DFT results

orthorhombic potassium copper oxide (K3Cu2O4) (No. 63) / DFT-r2SCAN / unit cell volume (36 atoms) 591.5 Å³ / volume per atom 16.43 Å³
orthorhombic C3Ge3Si2 (No. 25) / GFN1-xTB (tight binding) / unit cell volume (Z = 1) 122.7 Å³ / volume per atom 15.34 Å³
trigonal titanium iridium selenide (Ti4IrSe8) (No. 164) / DFT-r2SCAN / unit-cell volume (Z = 1) 265.7 Å³
A15 Ti3Pt / HISS / volume of the unit cell 125.1 Å³ / number of formula units Z 2
orthorhombic intermetallic Mg8RuIr2 (No. 71) / DFT-r2SCAN / cell volume V (22 atoms) 383.7 Å³
Al2InGa2As5 (Cm) / DFT-PBEsol / cell volume 474.7 Å³ / number of atoms in the cell 20
PbSi3CGe3 (Pmm2) / PET-MAD-S 1.6 (machine-learned potential) / unit cell volume (Z = 1) 163.0 Å³ / volume per atom 20.37 Å³
wurtzite MgTe (P63mc) / MS2 / unit cell volume (4 atoms) 134.7 Å³ / volume per atom 33.67 Å³
cubic intermetallic Pb7Bi (No. 225) / r2SCAN+rVV10 / conventional cell volume (32 atoms) 980.8 Å³
rutile-type WO2 / DFT-r2SCAN / unit cell volume (6 atoms) 66.58 Å³
rhombohedral MgPb3S2Se2 (No. 166) / DFT-PBEsol / unit cell volume (hexagonal axes) 598.3 Å³ / number of formula units Z 3
Hf2InC MAX phase (P63/mmc) / DFT-PBE / unit cell volume 142.7 Å³ / number of atoms in the cell 8
orthorhombic La4SbSeS2 (No. 47) / DFT-PBEsol / unit-cell volume 220.9 Å³ / number of formula units Z 1 / volume per atom 27.61 Å³
rhombohedral platinum lead fluoride (PtPbF6) (No. 148) / DFT-HSE06 / unit cell volume (hexagonal axes) 424.9 Å³ / number of formula units Z 3 / volume per atom 17.70 Å³
tetragonal intermetallic MnPd5Ni6 (No. 123) / MACE-MPA-0 (machine-learned potential) / cell volume (Z = 1) 157.1 Å³
(NF3)(CF4) (Cm) / r2SCAN+rVV10 / cell volume 232.9 Å³ / number of atoms in the cell 18